First-principles data

trigonal Sr3Cu2Cd2As4 (space group #164) / r²SCAN shifted to the HSE06 gap / computed absorption onset energy minus bandgap: 0.06 eV / direct absorption edge (α = 10 μm⁻¹): 2.33 eV / optical absorption coefficient for vertical transitions at a wavelength of 589 nm: 8.0 per μm / theoretical maximum power conversion efficiency of a 0.5 μm thick solar cell from direct absorption: 24.2 %
tetragonal RaFe2Se4 (space group #87) / r²SCAN+rVV10 shifted to the HSE06 gap / computed absorption onset energy minus bandgap: 0.34 eV / direct absorption edge (α = 10 μm⁻¹): 2.26 eV / optical absorption coefficient for vertical transitions at a wavelength of 589 nm: 0.00 per μm / theoretical maximum power conversion efficiency of a 0.5 μm thick solar cell from direct absorption: 14.8 %
I3Cl (space group Cmc21) / r²SCAN+rVV10 shifted to the HSE06 gap / computed absorption onset energy minus bandgap: 0.58 eV / direct absorption edge (α = 10 μm⁻¹): 2.65 eV / optical absorption coefficient for vertical transitions at a wavelength of 589 nm: 0.015 per μm / theoretical maximum power conversion efficiency of a 0.5 μm thick solar cell from direct absorption: 9.3 %
orthorhombic K3InP2 (space group #72) / r²SCAN+rVV10 shifted to the HSE06 gap / computed absorption onset energy minus bandgap: 0.16 eV / direct absorption edge (α = 10 μm⁻¹): 2.46 eV / optical absorption coefficient for vertical transitions at a wavelength of 589 nm: 5.3 per μm / theoretical maximum power conversion efficiency of a 0.5 μm thick solar cell from direct absorption: 25.1 %
orthorhombic K2UOSe3 (space group #71) / r²SCAN+rVV10 shifted to the HSE06 gap / computed absorption onset energy minus bandgap: 0.05 eV / direct absorption edge (α = 10 μm⁻¹): 1.61 eV / optical absorption coefficient for vertical transitions at a wavelength of 589 nm: 10 per μm / theoretical maximum power conversion efficiency of a 0.5 μm thick solar cell from direct absorption: 31.7 %
tetragonal Cs2PdBr4Cl2 (space group #139) / r²SCAN+rVV10 shifted to the HSE06 gap / computed absorption onset energy minus bandgap: 0.79 eV / direct absorption edge (α = 10 μm⁻¹): 2.39 eV / optical absorption coefficient for vertical transitions at a wavelength of 589 nm: 0.17 per μm / theoretical maximum power conversion efficiency of a 0.5 μm thick solar cell from direct absorption: 11.2 %
monoclinic Tl2PbHgO2 (space group #11) / r²SCAN+rVV10 shifted to the HSE06 gap / computed absorption onset energy minus bandgap: 0.75 eV / direct absorption edge (α = 10 μm⁻¹): 1.90 eV / optical absorption coefficient for vertical transitions at a wavelength of 589 nm: 11 per μm / theoretical maximum power conversion efficiency of a 0.5 μm thick solar cell from direct absorption: 8.3 %
BaBi2Se4 (space group Cmcm) / r²SCAN+rVV10 shifted to the HSE06 gap / computed absorption onset energy minus bandgap: 0.26 eV / direct absorption edge (α = 10 μm⁻¹): 2.04 eV / optical absorption coefficient for vertical transitions at a wavelength of 589 nm: 11 per μm / theoretical maximum power conversion efficiency of a 0.5 μm thick solar cell from direct absorption: 26.3 %
monoclinic Ce2InBr8 (space group #12) / r²SCAN+U shifted to the HSE06 gap / computed absorption onset energy minus bandgap: 0.21 eV / direct absorption edge (α = 10 μm⁻¹): 0.89 eV / optical absorption coefficient for vertical transitions at a wavelength of 589 nm: 0.12 per μm / theoretical maximum power conversion efficiency of a 0.5 μm thick solar cell from direct absorption: 13.4 %
tetragonal FrLiZnTe2 (space group #119) / r²SCAN shifted to the HSE06 gap + spin-orbit coupling / computed absorption onset energy minus bandgap: 0.11 eV / direct absorption edge (α = 10 μm⁻¹): 3.02 eV / optical absorption coefficient for vertical transitions at a wavelength of 589 nm: 0.94 per μm / theoretical maximum power conversion efficiency of a 0.5 μm thick solar cell from direct absorption: 19.1 %
monoclinic Na2Sc2TiS6 (space group #12) / r²SCAN shifted to the HSE06 gap / computed absorption onset energy minus bandgap: 0.41 eV / direct absorption edge (α = 10 μm⁻¹): 2.37 eV / optical absorption coefficient for vertical transitions at a wavelength of 589 nm: 0.00 per μm / theoretical maximum power conversion efficiency of a 0.5 μm thick solar cell from direct absorption: 13.5 %
tetragonal Ca2YbAsCl3 (space group #123) / r²SCAN+rVV10 shifted to the HSE06 gap / computed absorption onset energy minus bandgap: 0.00 eV / direct absorption edge (α = 10 μm⁻¹): 1.84 eV / optical absorption coefficient for vertical transitions at a wavelength of 589 nm: 22 per μm / theoretical maximum power conversion efficiency of a 0.5 μm thick solar cell from direct absorption: 27.1 %